Computed values

revPBE run on RbInS₂ (space group C2/c) finished: conventional cell volume = 2103 Å³, number of formula units Z = 16
MACE-MPA-0 (machine-learned potential) run on IrCo₂Pt (space group P4/nmm) finished: conventional cell volume (8 atoms) = 105.9 Å³
r2SCAN+U run on MgV₃O₉ (space group C2/c) finished: conventional cell volume = 827.8 Å³, number of atoms in the cell = 52
rVV10 run on elemental selenium (space group Cmme) (remark: doubtful: it relaxed to a cell whose proportions differ from the given one's by over 8%) finished: conventional cell volume = 239.7 Å³, number of atoms in the cell = 8
PET-OMat-S (machine-learned potential) run on HfZrVN₃ (space group P3m1) finished: conventional cell volume = 65.78 Å³, number of atoms in the cell = 6
DFT (PBE) run on In₆AlGaN₈ (space group Pm) finished: conventional cell volume = 235.8 Å³, number of atoms in the cell = 16
DFT (PBEsol) run on Na₃TlI₄ (space group Cmmm) finished: conventional cell volume = 563.6 Å³, number of atoms in the cell = 16, volume per atom = 35.22 Å³
DFT (PBEsol) run on Ta₂Ag₃ (space group I4/mmm) finished: conventional cell volume = 168.1 Å³, number of formula units Z = 2
rev-vdW-DF2 run on molybdenum(IV) selenide (space group R3̄m) finished: conventional cell volume (hexagonal axes) = 362.7 Å³, number of atoms in the cell = 18
SevenNet-0 (machine-learned potential) run on Sr2Pd3MgBi4 (space group P-4m2) finished: conventional cell volume = 269.8 Å³, number of atoms in the cell = 10
DFT (PBEsol) run on VW₃O₈ (space group Pmmn) finished: conventional cell volume = 257.4 Å³, number of atoms in the cell = 24, volume per atom = 10.72 Å³
DFT (PBEsol) run on FeCoPtNi (space group P2/m) finished: conventional cell volume = 47.95 Å³, number of formula units Z = 1